With DFT-r2SCAN, we obtain for the nitrogen self-interstitial in monoclinic TiZr₂N₂ (No. 12) a N binding energy (one added atom) of 2.73 eV, a ΔV_rel(N_i) of 1.2 Å^3 and a change in total cell magnetisation on addition of one nitrogen atom of 0.00 μB.